Computed values

| Crystal | Space group | System | Functional | Conduction band minimum below the vacuum level [eV] |
|---|---|---|---|---|
| BiSiTe3 | R-3 | (01-15) surface, ending in Te over Te, Bi, Si and Te, from the bulk band edges | r²SCAN+rVV10 | 4.03 |
| Hg-1212 (Hg1212) | - | (001) face, top layer O, then Ba, from the bulk band edges | r²SCAN | 2.65 |